{"compound": "SnSr2S3F2", "space_group": "Pnma", "method": "vdW-DF-cx", "unit cell volume (32 atoms) [Å³]": 656.3}
{"compound": "Nb3Mn3BeSiP", "space_group": "P-6", "method": "r²SCAN", "unit cell volume [Å³]": 124.3, "number of formula units Z": 1}
{"compound": "Al2PAs", "space_group": "I-42d", "method": "DFT-LDA", "cell volume V [Å³]": 338.6, "number of formula units Z": 4, "volume per atom [Å³]": 21.16}
{"compound": "D024 Pd3Hf", "space_group": "P6_3/mmc", "method": "PET-MAD (a learned potential that was trained on r2SCAN), at its own relaxed structure and not DFT's", "unit cell volume [Å³]": 251.8, "number of atoms in the cell": 16, "volume per atom [Å³]": 15.74}
{"compound": "ordered In0.5Al0.5As", "space_group": "R3m", "method": "r2SCAN+rVV10", "cell volume (hexagonal axes) [Å³]": 303.6, "number of atoms in the cell": 12}
{"compound": "copper zinc oxide CuZnO2", "space_group": "Pmc2_1", "method": "SevenNet-l3i5 (machine-learned potential)", "conventional cell volume [Å³]": 96.71, "number of atoms in the cell": 8}
{"compound": "HfMgSiO5", "space_group": "C2/c", "method": "SevenNet-0+D3(BJ) (machine-learned potential)", "cell volume V (Z = 4) [Å³]": 410.5, "volume per atom [Å³]": 12.83}
{"compound": "Rh2Cm5O12", "space_group": "C2/m", "method": "r²SCAN", "cell volume V (38 atoms) [Å³]": 530.9}
{"compound": "yttrium gallium nitride YGa2N3", "space_group": "P3m1", "method": "PET-OMat-S (machine-learned potential)", "cell volume [Å³]": 83.50, "number of formula units Z": 1}
{"compound": "rubidium sodium lithium bromide Rb2NaLiBr4", "space_group": "P4mm", "method": "GGA-PBEsol", "conventional cell volume [Å³]": 265.3, "number of formula units Z": 1, "volume per atom [Å³]": 33.16}
{"compound": "cesium sodium lithium fluoride Cs3NaLiF5", "space_group": "Cm", "method": "r2SCAN0", "unit cell volume [Å³]": 410.4, "number of atoms in the cell": 20}
{"compound": "Sn2GeSiN4", "space_group": "I-42m", "method": "GGA-PBEsol", "unit-cell volume [Å³]": 214.0, "number of formula units Z": 2}